First-principles data

compound & space group & case & method & remark & result \\
\hline
ordered Mg₀.₄Cd₀.₆S & No. 44 & biaxially strained by +2% in the (100) plane & hybrid DFT (HSE06) & - & computed min. direct gap 2.588 eV \\
Nb₈V₂Mo & No. 12 & - & DFT (r2SCAN) & - & absolute value of eQV_zz/h at the molybdenum nucleus 1.13 MHz; highest Mo NQR frequency 0.337 MHz \\
La₃PuO₇ & No. 63 & - & DFT (r2SCAN) & - & first-neighbor distance r(Pu–O) 2.11 angstrom; first-neighbor distance r(La–O) 2.35 angstrom \\
ordered Ba₀.₅Sr₁.₅Si & No. 26 & - & DFT (r2SCAN) & - & EFG Vzz (Ba) 6.30 ×10²¹ V/m²; ηQ(Ba) 0.34; absolute value of eQV_zz/h at the barium nucleus 36.0 MHz; highest Ba NQR frequency 18.3 MHz \\
Zn3Ga & I4/mmm & - & DFT (r2SCAN) & - & average net Bader charge per Zn atom 0.04 e; average net Bader charge per Ga atom -0.12 e \\
ZrTaSTe3 & P3m1 & +3% biaxial strain in the (0001) plane, other dimensions held & DFT-LDA & - & computed band gap 0.00 eV \\
C₆H₁₀BaNiO₁₁ & No. 9 & - & r2SCAN+U+rVV10 & - & mean Bader basin volume V_Bader of Ba 23.8 Å³; mean Bader basin volume V_Bader of Ni 8.8 Å³; mean Bader basin volume V_Bader of H 3.8 Å³; mean Bader basin volume V_Bader of C 6.4 Å³; mean Bader basin volume V_Bader of O 16.1 Å³ \\
Cu(111)/Ag₂MoO₄(110) interface & - & - & r2SCAN+rVV10 & - & shortest interatomic distance across the interface 2.00 angstrom; interface dipole -0.239 eV \\
KPrSiSe4 & P21 & at 300 K & r2SCAN+rVV10 & - & κL,a 0.84 W m⁻¹ K⁻¹; b-direction phonon thermal conductivity kph 0.83 W m⁻¹ K⁻¹; c-axis lattice thermal conductivity 0.47 W m⁻¹ K⁻¹ \\
SnPo & No. 225 & (111) facet & r2SCAN+rVV10 & - & γ_surf 0.40 J/m² \\
orthorhombic copper germanate & - & B_Ge defect, 1 in every 8 substituted & PBEsol+DMFT & not the ground state & maximum long-time d-shell magnetic moment in the paramagnetic phase 0.780 μ_B; largest instantaneous d-shell magnetic moment 0.927 μ_B \\
InGaAl₂S₆ & No. 15 & - & DFT (r2SCAN) & - & 11 component of the elastic stiffness tensor in Voigt notation 46.8 GPa; 12 component of the elastic stiffness tensor in Voigt notation 20.4 GPa; 13 component of the elastic stiffness tensor in Voigt notation 23.3 GPa; 22 component of the elastic stiffness tensor in Voigt notation 24.7 GPa; 23 component of the elastic stiffness tensor in Voigt notation 23.5 GPa; 33 component of the elastic stiffness tensor in Voigt notation 73.3 GPa \\
BaIr(PO4)2 & C2/m & - & hybrid DFT (HSE06) & - & computed band gap 1.56 eV \\
Ba₅Sb₂O₂ & No. 12 & - & DFT (r2SCAN) & - & E_f -1.87 eV atom⁻¹ \\
spinel tin nitride & No. 227 & Al_Sn defect, Wyckoff position 16d at (0.5, 0.5, 0.5), chemical potentials set by the host's decomposition phases & r2SCAN with HSE06 band edges & further charges may be stable & E_f(q = +1, EF = E_VBM) 2.62 eV; E_f(q = 0, EF = E_VBM) 2.45 eV; E_f(q = -1, EF = E_VBM) 2.72 eV \\
Ca₂Al₂Te₅ & No. 164 & - & rev-vdW-DF2 & - & direction-averaged hole mass mh (harmonic mean) 0.430 mₑ; arithmetic mean of the Voigt and Reuss shear moduli 14.13 GPa; Young's modulus (Voigt–Reuss–Hill average) 36.28 GPa; elastic stiffness constant C11 55.01 GPa; elastic stiffness constant C12 22.50 GPa \\
Na₃LiZnFeO₆ & No. 5 & - & hybrid DFT (HSE06) & - & computed band gap 1.22 eV \\
amorphous WO₃ & - & Re_W defect & hybrid DFT (HSE06) & this method missed its lab check; a learned potential made the glass & standard deviation of the site distribution of vertical levels for the 0 to +1 transition, referenced to the valence band top 0.32 eV; standard deviation of the site distribution of vertical levels for the -1 to 0 transition, referenced to the valence band top 0.27 eV \\
Sr₂AlO₃F & No. 129 & electron carriers & HSE06 + spin-orbit coupling & - & absolute Seebeck coefficient S(T = 600 K) at doping level N = 1e+18 cm⁻³ -502 μV/K; absolute Seebeck coefficient S(T = 600 K) at doping level N = 1e+19 cm⁻³ -306 μV/K; absolute Seebeck coefficient S(T = 600 K) at doping level N = 1e+20 cm⁻³ -132 μV/K; absolute Seebeck coefficient S(T = 600 K) at doping level N = 1e+21 cm⁻³ -46 μV/K \\
MnP-type PtGe & Pnma & at 300 K & DFT (r2SCAN) & - & ω at 50% κph accumulation 45 1/cm; ω at 90% κph accumulation 101 1/cm \\
CuCd₂GaTe₄ & No. 82 & - & the study of doping limits (r2SCAN, against HSE06's band edges) & - & Fermi-level limit for hole doping, measured upward from the top of the valence band 0.12 eV; n-type Fermi-level limit below EC 0.33 eV; lower of the two doping limits, each measured into the gap from its band edge 0.12 eV \\
BaCaZnP2 & Cmc21 & - & r2SCAN+rVV10 and r2SCAN & - & mean energy of the longitudinal polar phonons 33 meV \\
CsRbPtH4 & I-4m2 & +1% uniaxial strain along [100] & hybrid DFT (HSE06) & - & computed band gap 3.54 eV \\
C₁₃H₁₉ClINO & No. 2 & - & r2SCAN+rVV10 & - & EFG Vzz (O) -17.4 ×10²¹ V/m²; ηQ(O) 0.31; absolute value of eQV_zz/h at the oxygen nucleus 10.8 MHz; highest O NQR frequency 3.17 MHz; EFG Vzz (N) 2.03 ×10²¹ V/m²; ηQ(N) 0.62 \\